DFT results

* Hg₈Ag (space group #139): PET-OMAD-S (machine-learned potential) (remark: doubtful: it relaxed to a cell whose proportions differ from the given one's by over 8%) volume of the conventional unit cell 392.1 Å³, number of atoms in the cell 18